## TiCoIr6 [P4/mmm]
DFT-r2SCAN results
bulk resistivity times mean free path along the axis where the product is largest: 13.8 ×10⁻¹⁶ Ω m²